First-principles data

VNO2Cl6 [#65]
functional: LDA+U
unit cell volume (20 atoms): 367.7 Å³

Ni4Ag5Sn3 [#156]
functional: DFT-PBEsol
volume of the conventional unit cell (12 atoms): 187.1 Å³
volume per atom: 15.59 Å³

HfNbSe3Te [#156]
functional: vdW-DF2
volume of the conventional unit cell (Z = 1): 169.5 Å³
volume per atom: 28.25 Å³

ScNb2B4 [#71]
functional: PET-OMAD-S (machine-learned potential)
unit-cell volume: 147.6 Å³
number of atoms in the cell: 14

Mg3Zn2Sn [#123]
functional: r2SCAN+rVV10
cell volume (Z = 1): 115.2 Å³

FeCoMn [#62]
functional: DFT (r2SCAN)
volume of the conventional unit cell: 120.1 Å³
number of formula units Z: 4
volume per atom: 10.01 Å³

VRu4Si3 [P4/mmm]
functional: DFT (r2SCAN)
volume of the unit cell (Z = 1): 100.6 Å³

C18H42N4O4 [#2]
functional: r2SCAN+rVV10
unit cell volume (68 atoms): 505.9 Å³

Li5IrPd4In6 [F-43m]
functional: r2SCAN+rVV10
volume of the conventional unit cell (128 atoms): 2109 Å³

Ta2Cu [I4/mcm]
functional: DFT (r2SCAN)
cell volume V (Z = 4): 190.2 Å³

MgNi4As2 [#136]
functional: DFT (r2SCAN)
unit-cell volume (Z = 2): 186.0 Å³

CsBaAs [#129]
functional: DFT (r2SCAN)
conventional cell volume: 275.0 Å³
number of formula units Z: 2

Nb5W2 [#166]
functional: PET-OMAD-S (machine-learned potential)
unit cell volume (hexagonal axes): 356.3 Å³
number of atoms in the cell: 21

Mg2CdO3 [#15]
functional: PET-OMat-S+D3(BJ) (machine-learned potential)
unit-cell volume (Z = 4): 258.7 Å³
volume per atom: 10.78 Å³

NbCoNi2Al4 [P4/mmm]
functional: PET-OMat-S (machine-learned potential)
volume of the unit cell: 106.8 Å³
number of atoms in the cell: 8

BN (boron nitride) [#187]
functional: DFT (r2SCAN)
cell volume: 37.20 Å³
number of formula units Z: 2

MgHg3Zn2S2Se4 [#1]
functional: r2SCAN+D4
conventional cell volume (Z = 1): 299.9 Å³

Mo2Ru5 [R-3m]
functional: DFT-PBEsol
volume of the conventional unit cell (hexagonal axes): 293.0 Å³
number of formula units Z: 3

Zr6MnFeCo9ZnSn6 [#1]
functional: DFT (r2SCAN)
conventional cell volume: 408.0 Å³
number of formula units Z: 1
volume per atom: 17.00 Å³

δ-tungsten mononitride
functional: DFT-PBEsol
cell volume V (Z = 1): 20.09 Å³

Ca3Zn3Al9Te20 [#146]
functional: DFT (r2SCAN)
cell volume (hexagonal axes): 3400 Å³
number of formula units Z: 3
volume per atom: 32.38 Å³

Hg2SeS [#1]
functional: MACE-MPA-0+D3(BJ) (machine-learned potential)
cell volume V: 301.4 Å³
number of formula units Z: 3

Au4PbSiP4 [Amm2]
functional: DFT-PBE
unit cell volume (Z = 2): 420.2 Å³
volume per atom: 21.01 Å³

Sn2SeS3 [#166]
functional: r2SCAN+rVV10
unit cell volume (hexagonal axes): 871.9 Å³
number of atoms in the cell: 36

Ca8Y7Bi8InSe32 [#12]
functional: HSEsol
unit cell volume: 3117 Å³
number of atoms in the cell: 112

TiRuCl7 [#34]
functional: DFT (r2SCAN)
volume of the unit cell (36 atoms): 943.2 Å³

W2Ru3Pt3 [#187]
functional: SOGGA
cell volume V: 114.0 Å³
number of atoms in the cell: 8

cristobalite-type boron orthophosphate
functional: PBE0
cell volume V (12 atoms): 128.4 Å³

BaRuB [#129]
functional: DFT (LDA)
volume of the unit cell (6 atoms): 147.7 Å³
volume per atom: 24.61 Å³

R8 Ge [R-3]
functional: DFT (LDA)
unit cell volume (hexagonal axes, 24 atoms): 491.4 Å³

CaMgBi2 [#129]
functional: r2SCAN+rVV10
cell volume V (Z = 2): 235.2 Å³

Cd3HgTe4 [#42]
functional: Stillinger-Weber (force field)
volume of the conventional unit cell: 1085 Å³
number of formula units Z: 4